CoSi (space group Fm3̄m) by GFN1-xTB (tight binding) → volume of the unit cell (8 atoms) 104.3 Å³
Nd₂CoMnO₆ (space group C2/m) by r²SCAN+U → cell volume V (20 atoms) 230.0 Å³, volume per atom 11.50 Å³
Ni12In2AlGa (space group I4/mmm) by DFT-PBEsol → unit cell volume 375.1 Å³, number of atoms in the cell 32, volume per atom 11.72 Å³
HfPdSi (space group Pnma) by SevenNet-0 (machine-learned potential) → volume of the unit cell 195.8 Å³, number of formula units Z 4
Co₅Sn₇ (space group I4mm) by DFT (r2SCAN) → volume of the unit cell 425.8 Å³, number of formula units Z 2
Pb₂SnGeTe₄ (space group R3̄m) by r²SCAN+rVV10 → unit cell volume (hexagonal axes) 757.0 Å³, number of formula units Z 3, volume per atom 31.54 Å³
Lu₃AlO₆ (space group Cmc2₁) by MACE-MPA-0 (machine-learned potential) → cell volume 495.5 Å³, number of atoms in the cell 40
ordered AlAs₀.₅Sb₀.₅ (space group P4̄m2) by revPBE → cell volume V 109.3 Å³, number of atoms in the cell 4, volume per atom 27.32 Å³
TiIrGe (space group P6̄m2) by optB88-vdW → conventional cell volume (3 atoms) 46.10 Å³, volume per atom 15.37 Å³
MgBe₂P₂ (space group P3̄m1) by DFT (r2SCAN) → conventional cell volume (Z = 1) 71.35 Å³
Ba₂DySbO₆ (space group Fm3̄m) by DFT (r2SCAN) → unit cell volume 600.8 Å³, number of formula units Z 4
Mg₂Hg₄TeSSe₄ (space group C2/m) by DFT (LDA) (remark: doubtful: the cell isn't fully relaxed) → cell volume (Z = 2) 533.6 Å³
RhPdNi₂Ge₂ (space group P4mm) by DFT (r2SCAN) → unit cell volume 78.99 Å³, number of formula units Z 1, volume per atom 13.17 Å³
Cu₂GaBS₄ (space group I4̄) by r²SCAN+D4 → volume of the conventional unit cell (Z = 2) 256.9 Å³
C₁₅H₁₁BrO₂S (space group P1̄) by r²SCAN+rVV10 → volume of the conventional unit cell 628.8 Å³, number of formula units Z 2
TaW2C2 (space group C2/m) by SG4 → unit cell volume 117.8 Å³, number of formula units Z 2, volume per atom 11.78 Å³